Calculated properties

compound & symmetry & system & functional & remark & result \\
\hline
Nb3Pd2Pt5Au2 & Cm & - & r²SCAN & - & magnetic moment per atom 0.00 Bohr magnetons per atom \\
Mg2Pt9Cu & P4/mmm & - & r²SCAN & - & product of resistivity and electron mean free path along the least favourable axis 9.01 ×10⁻¹⁶ Ω m² \\
rock-salt CaO & - & - & r²SCAN & - & hole self-trapping energy 0.18 eV; hole polaron level depth (ε$_{pol}$ − E$_{VBM}$) 1.09 eV \\
(100) MgPdSi$_{2}$Sr surface & I-4m2, No. 119 & 4.2 Å film & mBEEF & doubtful & DOS within ~0.2 eV of E$_{F}$ 0.498 states/eV per atom \\
O$_{8}$V$_{2}$Zn$_{3}$ & Cmce, No. 64 & - & r²SCAN & - & electron Fröhlich coupling constant 4.47; electron polaron binding energy 298 meV; hole Fröhlich parameter α$_{h}$ 2.89; E$_{bind}$ of the hole polaron 187 meV; mean LO phonon frequency ω$_{LO}$ 62 meV \\
Al$_{4}$GeO$_{8}$ & C2/m, No. 12 & - & GW (G0W0@r2SCAN) & - & calculated smallest direct band-gap energy E$_{g}$,dir 7.34 eV; Z$_{VBM}$ 0.80; QP weight at the CBM 0.86; calculated fundamental gap including spin–orbit effects 7.28 eV; calculated smallest direct gap including spin–orbit coupling (SOC) 7.34 eV \\
2D heterostructure PtSeTe/Mo$_{x}$W$_{1-x}$Te$_{2}$ (x = 0.25) & - & - & r2SCAN+rVV10 with HSE06 band edges & - & conduction band offset (top layer relative to the bottom layer) -0.0257 eV \\
AlInMgSc & Pmmm, No. 47 & - & r²SCAN & - & shear modulus 55.6 GPa; modulus of elasticity 132 GPa; Poisson ratio (ν) 0.19; density 4.34 g/cm3; hydrostatic bulk modulus 70.0 GPa; universal anisotropy index A^U 0.10 \\